Calculated properties

According to DFT (r2SCAN), NaCl-type zirconium monophosphide has a unit cell volume (8 atoms) of 148.2 Å³.